DFT results

crystal  space group  theory  remark  result
β-silicon nitride  -  r2SCAN  -  conventional cell volume (14 atoms) 145.5 Å³; volume per atom 10.40 Å³
C6H24I2N4O2  P21/c, #14  r2SCAN+rVV10  -  cell volume V 714.4 Å³; number of formula units Z 2; volume per atom 9.400 Å³
CsKCd2SPo2  Cm  PBEsol  -  cell volume 503.2 Å³; number of formula units Z 2
chalcopyrite lithium indium telluride  -  MACE-MPA-0+D3(BJ) (machine-learned potential)  -  cell volume (Z = 4) 505.7 Å³
Na4FeO3  Cmc21  r2SCAN  -  unit cell volume (Z = 4) 508.5 Å³
Sc6Zr3SO2  C2/m  HSE06  -  volume of the unit cell 456.6 Å³; number of atoms in the cell 24
AgSn2Te3  P-3m1, #164  r2SCAN  -  unit cell volume 175.1 Å³; number of atoms in the cell 6
Ir4Pt  I4/m, #87  PBEsol  -  unit cell volume 142.4 Å³; number of atoms in the cell 10
MnO2 (manganese dioxide)  P42nm, #102  PBE  -  cell volume (6 atoms) 56.33 Å³
Li2MgGeS4  I-4, #82  r2SCAN  -  volume of the unit cell (16 atoms) 334.6 Å³
LiYS2  R-3m, #166  LDA  -  unit-cell volume (hexagonal axes) 227.6 Å³; number of formula units Z 3
KH2N  P21/m  r2SCAN  -  unit cell volume 104.0 Å³; number of atoms in the cell 8
Ac2ScAlO6  Fm-3m, #225  r2SCAN+rVV10  -  conventional cell volume 497.2 Å³; number of atoms in the cell 40
Zn3STe2  P1, #1  r2SCAN  -  cell volume 276.8 Å³; number of atoms in the cell 12
Ta3BC2  I4/mmm, #139  r2SCAN  -  cell volume V 136.8 Å³; number of formula units Z 2
Ge4Te3S  R3m, #160  vdW-DF-cx  -  cell volume V (hexagonal axes) 615.6 Å³; number of atoms in the cell 24
TaMoC2  R-3m, #166  PET-OMat-S (machine-learned potential)  -  unit cell volume (hexagonal axes) 129.9 Å³; number of formula units Z 3
CuPt-ordered GaAlAs2  -  GFN1-xTB (tight binding)  -  unit cell volume (hexagonal axes, 12 atoms) 273.9 Å³
glaserite-type K3NaMo2O8  P-3m1, #164  r2SCAN  -  unit cell volume 237.2 Å³; number of atoms in the cell 14
SnGeC4  P3m1, #156  HSE06  -  unit cell volume 130.7 Å³; number of formula units Z 2
potassium tetrasilicate wadeite  -  HSE06+D3  -  unit cell volume (Z = 2) 353.1 Å³
La3CrAs5  P63/mcm  r2SCAN+rVV10  -  volume of the unit cell (18 atoms) 410.9 Å³
Mn3Co2PtNi2  Fmm2, #42  r2SCAN  doubtful: it relaxed to a cell whose proportions differ from the given one's by over 8%  unit cell volume (32 atoms) 402.5 Å³
YSc2InAs  P4/mmm, #123  mBEEF  -  unit cell volume (5 atoms) 134.6 Å³
Ni3Fe  I4/mmm, #139  PET-OMat-S (machine-learned potential)  -  unit-cell volume 87.85 Å³; number of formula units Z 2
ScMg3Pt3  Cmmm, #65  r2SCAN  -  cell volume V (28 atoms) 509.0 Å³
V3Mo2Ru  P4/mmm, #123  r2SCAN+SOC  -  volume of the unit cell 83.97 Å³; number of atoms in the cell 6
BaZr4S8  R-3m, #166  r2SCAN  -  volume of the unit cell (hexagonal axes) 1058 Å³; number of atoms in the cell 39; volume per atom 27.14 Å³
MnZnO2  Cm, #8  MACE-MPA-0 (machine-learned potential)  doubtful  volume of the conventional unit cell 105.8 Å³; number of formula units Z 2; volume per atom 13.22 Å³
ZnLi  Pm-3m, #221  PET-MAD-S 1.6 (machine-learned potential)  -  unit cell volume (Z = 1) 28.61 Å³
Hg2Al3  P-3m1, #164  HSE06  -  unit cell volume 105.8 Å³; number of formula units Z 1; volume per atom 21.15 Å³
YTi3  P63/mmc, #194  optPBE-vdW  -  unit cell volume 165.8 Å³; number of formula units Z 2